Formula, Space group, Method, Result
ScB₃O₆, #72, HSE06 hybrid DFT, conventional cell volume 355.6 Å³; number of formula units Z 4
iridium, -, DFT (PBE), conventional cell volume 58.10 Å³; number of atoms in the cell 4; volume per atom 14.52 Å³
YSc4Se6, Cmcm, r2SCAN meta-GGA, conventional cell volume 970.6 Å³; number of atoms in the cell 44; volume per atom 22.06 Å³
HfZrTaSe6, R3, rev-vdW-DF2, conventional cell volume (hexagonal axes) 639.5 Å³; number of atoms in the cell 27
intermetallic TiNb₃, #71, OFR2, conventional cell volume (Z = 2) 139.3 Å³
calcium scandium niobium oxide Ca₂ScNbO₆, #25, rSCAN, conventional cell volume (10 atoms) 131.9 Å³
intermetallic YCu₄Sn, #216, r2SCAN meta-GGA, conventional cell volume 375.8 Å³; number of formula units Z 4
Bi4AsO4Br, C2/m, PET-MAD-S 1.6+D3(BJ) (machine-learned potential), conventional cell volume (Z = 2) 378.2 Å³; volume per atom 18.91 Å³
W₂LaSiGeC, #99, r2SCAN meta-GGA, conventional cell volume 100.0 Å³; number of atoms in the cell 6
V8CrMo3, C2/m, DFT (PBEsol), conventional cell volume 320.8 Å³; number of atoms in the cell 24
barium titanium tantalum oxide Ba₂TiTaO₆, #225, DFT-LDA, conventional cell volume 510.8 Å³; number of atoms in the cell 40; volume per atom 12.77 Å³
C40 niobium disilicide, #180, r2SCAN meta-GGA, conventional cell volume 131.0 Å³; number of atoms in the cell 9; volume per atom 14.56 Å³